Hg3MgS2Te2 [R3m]
functional: PET-MAD-S 1.6 (machine-learned potential)
elastic stiffness constant C44: 4.30 GPa
VRH Poisson's ratio: 0.402
longitudinal sound velocity vl (polycrystalline): 2.893 km s⁻¹
shear sound speed (polycrystalline): 1.170 km s⁻¹
θD from elastic constants: 126.7 K

Hf2O7Pm2 [Fd-3m]
functional: DFT-r2SCAN
remark: 4f levels left out
ΔE_hull: 0.0 meV per atom
mass density: 8.41 g/cm^3
spin-orbit-corrected formation energy per atom: -3.800 eV/atom

RbLi2Be2H7 [Pnma]
functional: DFT-r2SCAN
enthalpy of formation: -0.34 eV/atom

BaHI (barium hydride iodide) [P4/nmm], p-type transport
functional: r2SCAN with spin–orbit coupling
max. power factor/τ (Seebeck magnitude ≥ 100 μV/K, T = 300 K): 3.4 ×10¹⁰ W/(m K² s)
max. power factor/τ (Seebeck magnitude ≥ 100 μV/K, T = 600 K): 15 ×10¹⁰ W/(m K² s)

Cu2LuO4 [I41/a], (101) face, outermost layer O, subsurface O and 3 Cu, from the bulk band edges
functional: DFT-r2SCAN
surface electron affinity: 6.44 eV

AlGa2N5Y2 [R3m]
functional: r2SCAN+D3(BJ)
mean atomic volume: 13.6 Å3/atom

Fe2MgO6Pd [R3], diffusion of interstitial Mg, ion charge: 2, path: the easiest
functional: r2SCAN+U on a learned potential's paths
migration energy barrier: 2.27 eV

AlC2 [P6/mmm], on the lattice of AlB2
functional: SOGGA
calculated electronic band gap: 0.00 eV

Al3Cr, slab cut parallel to the (0001) plane, about 9 Å thick, with Ga for the outermost Al
functional: HSE12s
electronic DOS in a window of about ±0.2 eV centered on the Fermi energy: 0.257 states/eV per atom
spin polarisation near the Fermi level: -38.13 %
largest local magnetic moment (spin contribution): 3.768 Bohr magnetons

N2SeZr2 [P63/mmc], Se antisite on the N site, in the growth that favours it most
functional: r2SCAN with HSE06 band edges
formation energy (EF = Eg/2): 2.43 eV

Ag3CaTe3 [R-3]
functional: r2SCAN+rVV10
D(EF) with spin-orbit interaction: 0.45 per eV per atom

Cu4Sc5Ti [P4/mmm]
functional: DFT-r2SCAN
remark: metallic, and in good metals electrons carry most of the heat
ratio of bulk to shear moduli (K/G): 2.11
speed of sound (longitudinal): 5.38 km s⁻¹
shear wave velocity: 2.90 km s⁻¹
mean sound speed: 3.24 km s⁻¹
TD: 369 K
κ_min: 0.91 W/mK

Se6Sn2Te [C2/m]
functional: r2SCAN+rVV10 with HSE06 band edges
p-type doping limit above the VBM: 0.06 eV
n-type doping limit below the CBM: -0.50 eV

monolayer SnSe on NbN(100)
functional: r2SCAN+rVV10
remark: the sheet didn't stay whole
vertical distance between the monolayer and the surface: 2.78 Å
WF of the contact: 3.20 eV
ΔE_vac on adding the sheet: 0.382 eV

Cl9Mn5Te [P21212]
functional: r2SCAN+rVV10
highest magnetic moment on any atom: 4.42 Bohr magnetons
volume magnetization μ0M: 0.00 T

BiNi4SbSn2 [I4/mmm]
functional: DFT-HSE06
remark: doubtful: the k-mesh, or the interpolation on it, may be too coarse
electronic DOS in a window of about ±0.2 eV centered on the Fermi energy: 0.485 states/eV per atom

amorphous Zr2Al2O7, Sn on Al's site
functional: DFT-HSE06
remark: this method missed its lab check; a learned potential made the glass; only 2 of 6 sites gave a value
σ[ε_vert(+1→0) − E_VBM] over sites: 0.15 eV

Cs3O5Re [Cmcm], substitutional N impurity at the O site (site 3 of 3), 1 in 20
functional: TM
calculated max. energy gap near EF: 2.091 eV
calculated HOMO-LUMO energy gap ΔEHL: 2.091 eV

YFe2Ga2C [P4/mmm], -3% biaxial strain in the (001) plane
functional: DFT-PBEsol
remark: without LO-TO splitting
highest Γ-point phonon frequency: 676 cm^-1

ceria (cerium(IV) oxide) [Fm-3m], interstitial B atom
functional: r2SCAN with HSE06 band edges
remark: further charges may be stable
unpaired electron count at charge +3: 0.00
unpaired electron count at charge +2: 1

AuI4LiO12 [P-1]
functional: r2SCAN+rVV10
ΔE(VB1–VB2): 0.18 eV

AlNpF6 [Fm-3m]
functional: r2SCAN+U
zz component of the Al electric-field-gradient tensor in its principal axis system: 0.00 ×10²¹ V/m²
zz component of the F electric-field-gradient tensor in its principal axis system: 8.22 ×10²¹ V/m²
EFG asymmetry (F): 0.02

Li8Nb7O24Ta [R3], neutral Li vacancy, site 9b at 0.17 0.83 0.33, Li-rich
functional: DFT-r2SCAN
energy of formation: 5.47 eV

NiTiY [P4/nmm]
functional: DFT-r2SCAN
product of resistivity and electron mean free path along the least favourable axis: 15.5 ×10⁻¹⁶ Ω m²

junction between LaGaO3 and LaGa0.5Al0.5O3, pseudomorphic on SrTiO3(001)
functional: a dielectric-dependent hybrid with spin–orbit coupling
remark: this method failed a lab check: barrier for electrons
conduction-band edge of LaGa0.5Al0.5O3 above that of LaGaO3: -0.061 eV

Ba(SCN)2 [C2/c], holes
functional: HSE06 with spin–orbit coupling
remark: The holes are so heavy that they may hop rather than move in bands, which the calculation assumes
thermopower at 900 K for a doping level of 1e+18 cm⁻³: 854 μV K⁻¹
thermopower at 900 K for a doping level of 1e+19 cm⁻³: 656 μV K⁻¹
thermopower at 900 K for a doping level of 1e+20 cm⁻³: 457 μV K⁻¹
thermopower at 900 K for a doping level of 1e+21 cm⁻³: 261 μV K⁻¹

BaSSrTe [R3m]
functional: DFT-PBEsol
lowest zone-centre optic mode frequency (negative when imaginary): 80.74 cm^-1
average high-frequency dielectric constant: 5.787
mean long-wavelength refractive index: 2.406
optical birefringence (extraordinary minus ordinary): -0.022

C11H12F3NO2 [P21]
functional: r2SCAN+rVV10
zz component of the N electric-field-gradient tensor in its principal axis system: -6.20 ×10²¹ V/m²
EFG asymmetry (N): 0.42
magnitude of e²qQ/h at the N site: 3.06 MHz
highest-frequency N NQR line: 2.62 MHz

Ca2N4SnZr [P2/m]
functional: DFT-r2SCAN
density-of-states mass of conduction electrons: 0.50 m_e
effective density of states for electrons at T = 300 K: 9e+18 cm^-3
ΔE to next CB: 0.21 eV
mh*: 0.58 m_e
effective hole mass for density of states calculations: 0.89 m_e
effective density of states in the valence band at 300 K: 2.1e+19 cm^-3

FeNiRuTa [Pmmm]
functional: DFT-r2SCAN
enthalpy of formation: -0.21 eV/atom

GaNdPd [Pnma]
functional: DFT-r2SCAN
product of resistivity and electron mean free path along the least favourable axis: 25.7 ×10⁻¹⁶ Ω m²

BiCdO5V [Pna21]
functional: DFT-r2SCAN
effective mass of electrons along the crystallographic c axis: 2.1 m_e
effective mass of electrons along the crystallographic b axis: 2.8 m_e
effective electron mass in the a direction: 4.3 m_e